First-principles data

Task: estimate the r²SCAN result for the (110) surface of NiRh2S4 (Fd-3m) (ending in NiRhS2 over RhS2).
Answer: work function 5.35 eV

Task: estimate the v2-sregTM result for a free-standing 2D crystal of monoclinic ZrNbSe4 (P2/m) (1 layer) (remark: doubtful).
Answer: work function 5.18 eV

Q: What does PBEsol give for the rhombohedral TiPt2Al4 (0001) surface (R-3m) (13.8 Å film)?
A: The work function is 4.36 eV.

Task: estimate the r²SCAN result for the orthorhombic Ca3PtZn2 (101) surface (Pnma).
Answer: work function 2.67 eV

Q: What does r²SCAN give for the tetragonal CaMnFeGe2 (100) surface (I-4m2) (5.8 Å film)?
A: The work function is 3.86 eV.

Task: estimate the r²SCAN result for the tetragonal Cu4CdZnSn2S8 (110) surface (P-42m) (Cu4S4-terminated, with CdZnSn2S4 beneath).
Answer: work function 5.70 eV

Task: estimate the r²SCAN result for the orthorhombic YRu2RhB2 (001) surface (Cmmm) (YB2-terminated, with Ru2Rh beneath).
Answer: work function 2.16 eV

Q: What does HSE12 give for the tetragonal MoNiAu2 (110) surface (P4mm) (7.8 Å film)?
A: The work function is 4.58 eV.

Task: estimate the WC result for the tetragonal ReGaSi (110) surface (P4/nmm) (6.7 Å film).
Answer: work function 4.36 eV

Task: estimate the r²SCAN result for the L12 TiPd3 (110) surface (terminated by 2 Pd, with TiPd beneath).
Answer: work function 4.34 eV

Task: estimate the HSE06 result for the tetragonal GeSiC (100) surface (I-4m2) (10.0 Å film).
Answer: work function 4.49 eV

Task: estimate the r2SCAN+rVV10 result for the (110) surface of Mn2NbSn (Fm-3m).
Answer: work function 4.47 eV